DFT results

With PET-OMat-S (machine-learned potential), we obtain for ZnCo<sub>4</sub>Sc [F-43m] (under uniaxial strain of +1.5% in the [111] direction) a cell volume per atom of 13 Å3/atom.